Task: estimate the DFT (r2SCAN) result for Al3 Hf1 Ir2 (Pmc21).
Answer: unscreened Drude plasma energy 3.11 eV, minimum unscreened plasma energy over polarizations 2.81 eV, ħω of the lowest plasmon 19.92 eV, solar absorptance of an opaque sample 52 %, visible transmittance T_vis at a film thickness of 10 nm 27 % and width of the hyperbolic region 0.00 eV

Task: estimate the DFT (r2SCAN) result for As2 Ge1 Ni7 Sn2 (I4/mmm).
Answer: unscreened Drude plasma energy 4.10 eV, minimum unscreened plasma energy over polarizations 1.49 eV, ħω of the lowest plasmon 17.44 eV, −Re(ε)/Im(ε) at a wavelength of 633 nm 0.40, solar absorptance of an opaque sample 34 % and visible transmittance T_vis at a film thickness of 10 nm 21 %

Task: estimate the DFT (r2SCAN) result for Ga1 Sn2 Zn1 (R3m).
Answer: unscreened Drude plasma energy 6.82 eV, minimum unscreened plasma energy over polarizations 6.49 eV, ħω of the lowest plasmon 13.05 eV, −Re(ε)/Im(ε) at a wavelength of 633 nm 1.2, solar absorptance of an opaque sample 22 % and visible transmittance T_vis at a film thickness of 10 nm 18 %

Q: What does DFT (r2SCAN) give for Sc2Ni2Ga (Immm)?
A: The unscreened Drude plasma energy is 4.12 eV, the minimum unscreened plasma energy over polarizations is 2.31 eV, the ħω of the lowest plasmon is 14.03 eV, the −Re(ε)/Im(ε) at a wavelength of 633 nm is 0.02, the solar absorptance of an opaque sample is 42 % and the visible transmittance T_vis at a film thickness of 10 nm is 26 %.